DFT results

| crystal | symmetry | functional | remark | result |
|---|---|---|---|---|
| Hf$_{2}$S$_{3}$ | C2/m | r2SCAN meta-GGA | - | total magnetic moment per formula unit 0.00 μB |
| olivine FeLiPO$_{4}$ | - | DFT (PBEsol) | not the ground state | net magnetic moment 4.00 μB per formula unit |
| FeMn$_{2}$Si | I4/mmm | DFT-LDA | - | total magnetic moment per formula unit 2.03 μB |
| NbVTe$_{5}$ | Amm2 | DFT (PBE) | another spin order may be lower | total spin moment 2.05 μB/formula unit |
| PbTi$_{2}$O$_{2}$ | I4/mmm | r2SCAN meta-GGA | another spin order may be lower | total magnetic moment 1.40 μB per formula unit |
| BeAgP | F$\bar{4}$3m | r2SCAN+rVV10 | - | magnetic moment 0.00 μB per formula unit |
| RhNiTlCl$_{6}$ | P$\bar{3}$1m | rev-vdW-DF2 | another spin order may be lower | net moment 2.00 μB/formula unit |
| B6N6Zn | No. 157 | r2SCAN meta-GGA | - | net magnetic moment 0.00 μB per formula unit |
| BaAgSb | P-6m2 | r2SCAN meta-GGA | - | total spin moment 0.00 μB/formula unit |
| TiHf$_{2}$ScN$_{5}$ | Cm | r2SCAN+rVV10 | - | magnetic moment 0.00 μB per formula unit |
| TeS$_{2}$O$_{8}$ | P$\bar{1}$ | r2SCAN+rVV10 | - | total magnetic moment 0.00 μB/formula unit |
| PtMn$_{3}$ | Pm$\bar{3}$m | r2SCAN meta-GGA | - | magnetic moment 12.28 μB/formula unit |
| NpB$_{2}$O$_{6}$ | C2 | r2SCAN+rVV10 | - | net moment 0.00 μB/formula unit |
| DyFeO3 | Pnma | r2SCAN meta-GGA | in its own antiferromagnetic order; 4f moments left out | M$_{tot}$ per f.u. 0.00 μ_B |
| Zr$_{3}$GeO$_{7}$ | P$\bar{1}$ | r2SCANh | - | magnetic moment per formula unit 0.00 μB |
| MoAuN | P3m1 | r2SCAN meta-GGA | - | magnetic moment per formula unit 0.00 μB |